{"formula": "Zr4Ag3", "sg": "I4/mmm", "xc": "r2SCAN", "conventional cell volume (Z = 2) [Å³]": 288.7, "volume per atom [Å³]": 20.62}